First-principles data

r2SCAN run on ZrCoBi in F-43m finished: cell volume V = 236.5 Å³, number of atoms in the cell = 12
LDA run on PbSi3C3Sn in Pm finished: cell volume (8 atoms) = 120.3 Å³
PBEsol run on Ti₃MoGa₂ in P3̄m1 finished: unit cell volume = 91.20 Å³, number of atoms in the cell = 6
r2SCAN+rVV10 run on BaSbS₂F in Pmn2₁ finished: unit cell volume = 247.7 Å³, number of formula units Z = 2